Calculated properties

Task: estimate the r²SCAN shifted to the HSE06 gap result for tetragonal Cd2CuInS4 (I-42m).
Answer: refractive index at long wavelengths 2.49, electronic permittivity 6.21, refractive index at 589 nm 2.64, birefringence at long wavelengths 0.043, birefringence at 589 nm 0.110 and onset of direct absorption at 1 per μm 1.51 eV

Task: estimate the r²SCAN shifted to the HSE06 gap result for orthorhombic Ce2S5Th (Pnma).
Answer: refractive index at long wavelengths 2.52, electronic permittivity 6.33, refractive index at 589 nm 2.68, birefringence at long wavelengths 0.038, birefringence at 589 nm 0.105 and onset of direct absorption at 1 per μm 2.25 eV

Task: estimate the r²SCAN+rVV10 shifted to the HSE06 gap result for monoclinic PdSe4Sn (C2/m).
Answer: refractive index at long wavelengths 4.31, electronic permittivity 18.6, refractive index at 589 nm 4.00, birefringence at long wavelengths 0.307, birefringence at 589 nm 0.758 and onset of direct absorption at 1 per μm 0.93 eV

Task: estimate the r²SCAN+rVV10 shifted to the HSE06 gap result for monoclinic Br3CaH4N (P2_1).
Answer: refractive index at long wavelengths 1.75, electronic permittivity 3.07, refractive index at 589 nm 1.78, birefringence at long wavelengths 0.022, birefringence at 589 nm 0.024 and Abbe number 36